| compound | case | functional | surface ionization potential (IP) [eV] |
|---|---|---|---|
| zincblende MgSe | (110) surface plane, MgSe termination above MgSe, from the bulk band edges | r2SCAN+rVV10 | 6.58 |